DFT results

| Formula | Symmetry | Functional | Result |
|---|---|---|---|
| Ti6Bi2As | P-62m | r2SCAN meta-GGA | ⟨q_Bader⟩(Ti) 0.93 e; ⟨q_Bader⟩(Bi) -1.65 e; ⟨q_Bader⟩(As) -2.27 e |
| tetragonal Na2Ga2SiSe6 | I4/mcm, No. 140 | r²SCAN+rVV10 | G 11 GPa; elastic modulus (E) 30 GPa |
| triclinic (C6H18N2)Cl2 | P-1, No. 2 | r²SCAN+rVV10 | formation enthalpy -0.30 eV/atom |
| monoclinic AgPdSe4 | P2/c, No. 13 | r2SCAN meta-GGA | electric field gradient Vzz at Ag -6.38 ×10²¹ V/m²; ηQ(Ag) 0.25 |